| formula | space group | theory | result |
|---|---|---|---|
| tetragonal ZnCa4O5 | No. 79 | r2SCAN meta-GGA | volume of the unit cell (Z = 2) 260.0 Å³ |
| orthorhombic Cu3Ni5W | No. 59 | r2SCAN meta-GGA | unit cell volume (Z = 4) 406.1 Å³; volume per atom 11.28 Å³ |
| monoclinic Cu5SnO10B2 | No. 14 | r2SCAN meta-GGA | unit cell volume 745.9 Å³; number of formula units Z 4; volume per atom 10.36 Å³ |
| tetragonal Sc2PdN2 | No. 139 | r2SCAN meta-GGA | unit cell volume 124.8 Å³; number of formula units Z 2 |
| rhombohedral Sc2Se3 | No. 167 | optB86b-vdW | volume of the unit cell (hexagonal axes, 30 atoms) 721.2 Å³ |
| trigonal CdSiAs2 | No. 156 | DFT-LDA | unit cell volume (4 atoms) 95.01 Å³ |
| B1 RbH | - | DFT (PBE) | volume of the conventional unit cell (8 atoms) 221.4 Å³ |
| tetragonal CuYOS | No. 129 | r2SCAN meta-GGA | volume of the conventional unit cell (Z = 2) 121.1 Å³; volume per atom 15.14 Å³ |
| Sc2AlN3 | R3 | DFT (PBEsol) | volume of the unit cell (hexagonal axes, 36 atoms) 439.2 Å³ |
| tetragonal TiYSe | No. 129 | DFT (PBEsol) | volume of the conventional unit cell (6 atoms) 130.4 Å³ |
| monoclinic BiOHF2 | No. 9 | r2SCAN meta-GGA | unit cell volume 256.4 Å³; number of formula units Z 4 |
| tetragonal In4CuAu | No. 123 | PET-MAD-S 1.6 (machine-learned potential) | unit cell volume (Z = 1) 134.0 Å³ |
| trigonal FeNaO6I | No. 149 | DFT (PBEsol) | unit cell volume (Z = 1) 112.5 Å³ |
| tetragonal Pd4Ir2Mn4Si | No. 107 | r2SCAN meta-GGA | unit-cell volume (Z = 2) 319.9 Å³ |
| orthorhombic Ti2ZrBa3O9 | No. 25 | PET-OMat-S (machine-learned potential) | unit cell volume 211.4 Å³; number of atoms in the cell 15 |
| K2ZrTaO6 | Fm-3m | SevenNet-l3i5 (machine-learned potential) | unit cell volume 564.3 Å³; number of atoms in the cell 40; volume per atom 14.11 Å³ |
| orthorhombic Ni2Mo | No. 63 | OFR2 | cell volume V (12 atoms) 143.2 Å³ |
| rhombohedral Ge7S5Se2 | No. 166 | DFT (PBEsol) | unit cell volume (hexagonal axes) 827.8 Å³; number of atoms in the cell 42 |
| cubic AlPtMnTi | No. 216 | PET-OMat-S (machine-learned potential) | unit-cell volume (Z = 4) 219.3 Å³; volume per atom 13.71 Å³ |
| CaMg2Sb2 | I4/mmm | HSE06 hybrid DFT | unit cell volume (10 atoms) 279.8 Å³ |
| monoclinic PtHfS4 | No. 10 | r²SCAN+D3(BJ) | unit-cell volume 123.5 Å³; number of atoms in the cell 6; volume per atom 20.58 Å³ |
| monoclinic Cd3SbI3 | No. 6 | MACE-MPA-0 (machine-learned potential) | unit-cell volume (7 atoms) 304.7 Å³ |
| tetragonal Pd5ZnV2 | No. 139 | vdW-DF2 | unit cell volume 259.3 Å³; number of formula units Z 2; volume per atom 16.21 Å³ |
| Pb2CuO2ClBr | I4mm | MACE-MPA-0 (machine-learned potential) | volume of the unit cell (Z = 2) 295.9 Å³ |